First-principles data

At the r²SCAN level, GeIrS (P2_1/c) (at 300 kelvin) shows a κ_L ∥ a (within one 100 nm grain) of 8.1 W/mK, a b-axis κ_ph within one 100 nm crystallite of 11 W/mK and a lattice contribution to the thermal conductivity along c within one grain of size 100 nm of 9.8 W/mK.

According to rev-vdW-DF2, magnesium dibromide (R-3m) has a min. optical phonon freq. at Γ (imag. as negative) of 91.89 1/cm, an average lattice thermal conductivity at 300 K of 4.090 W/mK, a lattice thermal conductivity perpendicular to the c axis at 300 K of 5.691 W/mK and an average κ_L at 300 K (isotopically pure) of 4.126 W/mK.

At the LDA level, RhSn (P63/mmc) (remark: without LO-TO splitting) shows a highest-frequency Γ mode without LO–TO splitting of 215 1/cm.

According to r2SCAN with HSE06 band edges, an antimony dopant on a germanium site in HgCu2GeSe2S2 (C2) (at the defect's most favorable μ limit) has a defect formation energy ΔH_D,q (q = +1, E_F = E_V) of 0.59 eV, a defect formation energy ΔH_D,q (q = 0, E_F = E_V) of 1.34 eV and a defect formation energy ΔH_D,q (q = -1, E_F = E_V) of 2.31 eV.

At the r2SCAN+U level, PuLi3O4 (I4/mmm) shows an energy above the hull (EAH) of 0.0 meV per atom and a crystal density of 6.62 g/cc. Measurements on PuLi3O4 (tetragonal) find a density of 6.45 g/cm³.

At the r²SCAN level, ordered Ba0.2Sr0.8Mg (P4/mmm) shows a G-modulus of 11.4 GPa, a modulus of elasticity of 28.7 GPa, a Poisson's ratio σ of 0.25, a crystal density of 2.67 g/cc, a bulk modulus of 19.5 GPa and a Ranganathan–Ostoja-Starzewski anisotropy index of 2.7.

According to LDA, GaAu2Mg (Fm-3m) has a B_0 of 115 GPa.

According to HSE06, Zn2CdMg2S5 (C2) has a calculated bandgap energy of 3.48 eV.